Task: estimate the r2SCAN+rVV10 result for Sr₂YNbO₆ (strontium yttrium niobate) (Fm-3m, no. 225).
Answer: energy of formation -3.38 eV/atom